Computed values

PBE0 predicts that Li on Zn's site next to S on O's site in wurtzite ZnO [P63mc] has a transition level (1+/1-) above Ev of 1.31 eV.

r2SCAN+U shifted to the HSE06 gap predicts that Sr2VMoO6 [Cmmm] has an index of refraction along a at a wavelength of 589 nm of 1.18, a refractive index nb at 589 nm of 3.34 and a refractive index nc at 589 nm of 3.15.